Within r2SCAN+rVV10, a-Ta2O5-Ga2O3-Bi2O3 (molar ratio 69:26:5) (remark: a learned potential made the glass) is found to have a harmonic heat capacity (500 K) of 0.371 J/(g K) and a harmonic heat capacity (600 K) of 0.385 J/(g K).
Within PBEsol, Ca3 O4 Pb1 in Pm-3m is found to have an electron effective mass of 0.70 m_e.
a C2/m Gd3BiO3 (100)/Ibam SiS2 (010) stack was studied in r2SCAN+rVV10 with HSE06 band edges (remark: 4f levels left out), where its valence offset (film less substrate) equals 3.71 eV and its conduction offset (film less substrate) equals 0.46 eV.
Within r²SCAN, Au1 La1 Si3 Sr1 in Fmmm is found to have a shear modulus of 56 GPa and a Young's modulus of 137 GPa.
Within r2SCAN+rVV10, CdZnSi2As4 in I-4 is found to have a formation energy of -0.22 eV/atom.
Within r2SCAN+rVV10, Mg2In2SeS4 in P-3m1 is found to have a rms displacement at 298 K (S, c) of 0.114 Å and a rms displacement at 298 K (S, perpendicular to c) of 0.110 Å.
Within HSE06+SOC, holes in 2H-lead iodide is found to have a Seebeck coefficient at 300 K (doping 1e+18 per cm³) of 460 μV/K, a Seebeck coefficient at 300 K (doping 1e+19 per cm³) of 273 μV/K, a Seebeck coefficient at 300 K (doping 1e+20 per cm³) of 154 μV/K and a Seebeck coefficient at 300 K (doping 1e+21 per cm³) of 74 μV/K.
C11H14O4 in P21 was studied in r2SCAN+rVV10 shifted to the HSE06 gap, where its refractive index at long wavelengths equals 1.69, its electronic permittivity equals 2.87, its refractive index at 589 nm equals 1.72, its birefringence at long wavelengths equals 0.086, its birefringence at 589 nm equals 0.095 and its Abbe number equals 35.
NbS2 in P63mc was studied in r2SCAN+rVV10, where its magnetic moment equals 0.28 μB/atom.
Within rev-vdW-DF2, Si7C6Ge in R3m (at 1 GPa) (remark: doubtful: the cell's symmetry or starting geometry may have kept it from a lower structure) is found to have a density of states within about 0.4 eV of the Fermi level of 0.131 states/eV per atom.
N6 Sc5 Ta1 in C2/m was studied in r²SCAN, where its states at Fermi level with spin-orbit coupling equals 0.19 per eV per atom and its cohesive energy with spin-orbit coupling equals 6.77 eV/atom.
Cd1 La2 Rh3 in R-3m was studied in r²SCAN, where its elastic constant C33 equals 205.0 GPa, its elastic constant C44 equals 25.06 GPa, its Poisson's ratio (Hill average) equals 0.364, its longitudinal speed of sound in a polycrystal equals 3.973 km/s, its transverse speed of sound in a polycrystal equals 1.837 km/s and its elastic Debye temperature equals 226.2 K.
Within HSE06, Hf3 Mo2 Pd1(010) in Cmmm (13.7 Å thick) is found to have a density of states within about 0.2 eV of the Fermi level of 0.676 states/eV per atom.
MgLu3O in Pm-3m (+2% biaxial strain in the (111) plane) was studied in HSE06, where its volume equals 21.7 Å³/atom.
Cl1 F8 Ta1 in Pcca was studied in HSE06, where its calculated least direct gap equals 5.61 eV, its calculated band gap with spin-orbit coupling equals 5.61 eV and its calculated least direct gap with spin-orbit coupling equals 5.61 eV.
Within HSE06, Ga2 Ge1 Mn5 in I-4m2 (remark: not the ground state) is found to have a volume of 16.5 Å³/atom.
Within r²SCAN, MnTaO4 in P21/c (temperature: 300) is found to have a share of the heat-carrying phonons' scattering that is by four-phonon collisions at 300 K by the Boltzmann equation in r2SCAN of 14.9 % and a free path beyond which half of the heat is carried at 300 K by the Boltzmann equation in r2SCAN of 8.2 nm.
Within PBEsol, KNO3 in R3m is found to have a lowest optical phonon at the zone centre (negative if imaginary) of 88.03 cm⁻¹.
Within r²SCAN, La2 Ni4 Si3 Zn1 in P-4m2 is found to have a plasma frequency of 3.89 eV, a rms Fermi velocity of 4.29 ×10⁵ m/s, a resistivity times mean free path of 14.5 ×10⁻¹⁶ Ω m², a lowest plasma frequency of 2.85 eV, a highest plasma frequency of 4.32 eV and a resistivity times mean free path along best axis of 11.8 ×10⁻¹⁶ Ω m².
InAl3N3As in Cm (on the lattice of InAl3N3P) was studied in MS-PBEl, where its density of states within about 0.2 eV of the Fermi level equals 0.132 states/eV per atom.
Within LDA, BaLiSn in P63/mmc is found to have a calculated band gap of 0.00 eV.
Within LDA, ordered Mg0.75Hg0.25S0.25Se0.75 in Amm2 is found to have a formation energy of -1.07 eV/atom.
Within r²SCAN, the neutral terbium vacancy (VTb) in P12 Ru19 Tb5 in P-62m (3g site at (0.18, 0, 0.5), under Tb-rich conditions) is found to have a unrelaxed formation energy of 4.82 eV and a change of net moment without 4f moments of 0.0 μB.
ordered Ta0.5Nb0.5As0.5P0.5 in Imm2 was studied in HSE06, where its density of states within about 0.2 eV of the Fermi level equals 0.098 states/eV per atom.